Simulation summary

At the r²SCAN with HSE06 band edges level, NiGe on H-terminated diamond(111) (remark: this method failed its lab check) shows an E_c − E_F at the interface of 4.80 eV and an E_F − E_v at the interface of 0.50 eV.

According to DFT-r2SCAN, Fe2WAl (Fm-3m) has an ε_2^inter(3 eV) of 26 and an ε_2^inter(5 eV) of 9.1.

At the DFT-PBEsol level, CoPt8 (I4/mmm) (at 10 GPa) shows a spin polarization near the Fermi level of -33.16 % and a largest atomic spin magnetic moment of 2.067 μB.

According to DFT-PBEsol, Fr2TeCl6 (Fm-3m) has an average volume per atom of 32.6 Å^3/atom.

At the DFT-r2SCAN level, MoGaGe (P3_212) shows a formation enthalpy of -0.14 eV per atom.

At the HSE06 with spin–orbit coupling level, valence-band holes in Ba2Ca(BO3)2 (C2/m) shows a 300 K Seebeck coefficient when doped to 1e+18 carriers per cubic centimeter of 690 μV/K, a 300 K Seebeck coefficient when doped to 1e+19 carriers per cubic centimeter of 492 μV/K, a 300 K Seebeck coefficient when doped to 1e+20 carriers per cubic centimeter of 298 μV/K and a 300 K Seebeck coefficient when doped to 1e+21 carriers per cubic centimeter of 132 μV/K.

According to DFT-r2SCAN, LuPtGa (Pnma) has a density of states at the Fermi level with spin-orbit coupling of 0.43 per eV per atom.

According to DFT-r2SCAN, FeGa (R-3m) has a ρ of 7.85 g/cc, a signed distance to the hull of all other phases (positive above) of 12 meV/atom, a cohesive energy of 3.86 eV per atom and a Fermi-level density of states of 0.48 per eV per atom.

According to r²SCAN+rVV10, Fm-3m NaBr(100) on P4/nmm PrSF(001) has an ideal work of separation (W_sep) of 0.683 J/m^2, a closest atomic contact across the interface of 2.73 Å and an interfacial dipole energy of -1.30 eV.

At the DFT-r2SCAN level, Na4ReO5 (P-1) shows a formation enthalpy of -1.88 eV per atom.

At the DFT-r2SCAN level, Ru substituting for Ta in L12 TaCo3 (Pm-3m) (1 in 8) shows a substitutional energy of 2.31 eV.

According to DFT-r2SCAN, ScIr2B2 (Fddd) has an average volume per atom of 13.8 Å^3/atom.

According to r²SCAN+rVV10, MgZn2Te3 (Cc) (at 300 K) has a cubic force at classical thermal amplitudes (% of harmonic) of 22 and a percentage contribution of four-phonon processes to the scattering of heat-carrying phonons of 21.

At the DFT-r2SCAN level, Mg2GeS4 (Pnma) (at 600 K) shows an upper cut-off frequency enclosing 50% of the integrated spectral thermal conductivity κ(ω) of 58 1/cm and an upper cut-off frequency enclosing 90% of the integrated spectral thermal conductivity κ(ω) of 134 1/cm.

According to BLYP, FeRhSi2 (P4/mmm) has a magnetization M of 0.24 μB per atom.

At the DFT-r2SCAN level, Cu2Au3Zn2 (C2/m) shows an average volume per atom of 15.3 Å^3/atom.

At the DFT-r2SCAN level, Sr2Pd3Ge2 (C2/m) shows a Ge quadrupolar coupling constant C_Q (absolute value) of 27.0 MHz and a highest nuclear quadrupole resonance frequency of germanium of 4.45 MHz.

At the r²SCAN+rVV10 level, fcc Au(111)/hexagonal CdSe(0001)A shows a closest atomic contact across the interface of 2.89 Å and an interfacial dipole energy of 0.405 eV.

At the r²SCAN+rVV10 level, Rb2SnAs2S6 (P-3) shows a S quadrupolar coupling constant C_Q (absolute value) of 25.6 MHz and a highest nuclear quadrupole resonance frequency of sulfur of 14.7 MHz.

At the r²SCAN+rVV10 level, K2PaSe3 (C2/m) (at 300 K) shows a median free path of the heat carriers of 24 nm, a median v_g of heat-carrying phonons of 1.7 km s⁻¹ and a τ_median of heat-conducting phonons of 13 ps.

At the r²SCAN+U on a learned potential's paths level, vacancy-mediated oxygen self-diffusion in double perovskite Ba2NiMoO6 (Fm-3m) (ion charge: -2, path: the easiest) shows a migration energy ΔE_m of 1.44 eV.

At the DFT-r2SCAN level, BaZn3Ga4 (P4/mmm) shows a σ_abs/V for a small spherical nanoparticle in water at λ = 400–700 nm of 12 μm²/μm³ and a σ_abs/V for a small spherical nanoparticle in water at λ = 700–1350 nm of 3.6 μm²/μm³.

According to r²SCAN+U+rVV10, Tl3TiCl6 (P2_1/c) has an effective mass of holes in a direction inclined at 7° to [10−1] of 2.9 m_0, an effective mass of holes in a direction inclined at 26° to [101] of 9.2 m_0 and a hole effective mass along the b axis of 9.6 m_0.

According to DFT-PBEsol, Co4NiPt (P21/m) (4 + 4 superlattice) has a calculated band-gap energy of 0.00 eV.

According to r²SCAN with HSE06 band edges, crystalline Ir3Cu/a-HfO2 (remark: a learned potential made the glass; doubtful) has an E_F − E_v at the interface of 2.967 eV.

At the r²SCAN+rVV10 level, HgSb2F12 (P-1) shows a mean atoms-in-molecules (AIM) charge on Hg of 1.45 e, a mean atoms-in-molecules (AIM) charge on Sb of 3.39 e and a mean atoms-in-molecules (AIM) charge on F of -0.69 e.

According to DFT-r2SCAN, SnCd3SSe3 (R3m) (at 1.5 GPa) has a lowest Γ-point phonon frequency excluding acoustic modes (imaginary reported as negative) of 51.06 1/cm.

According to DFT-HSE06, Rb2NpRu3O12 (P2) has a calculated band-gap energy of 1.40 eV.

At the DFT-r2SCAN level, CH2BN (Pmm2) shows an ε_elec from r2SCAN of 3.22.

At the DFT-r2SCAN level, Au2PtIn (I-4m2) shows a shortest Au–In bond length of 2.89 Å and a shortest Au–Pt bond length of 2.89 Å.

According to DFT-r2SCAN, CaCuPuSe3 (Cmcm) has a Pu-projected spin moment magnitude from a calculation with spin-orbit coupling of 4.61 μB and a total spin moment M_spin with spin–orbit coupling (SOC) of 4.84 μB per formula unit.

According to r²SCAN+rVV10, rock-salt NdS(100)/hexagonal Ta2AlC(0001) has an ideal work of separation (W_sep) of 2.07 J/m^2, a closest atomic contact across the interface of 2.61 Å and a contact potential V_c of -2.83 eV.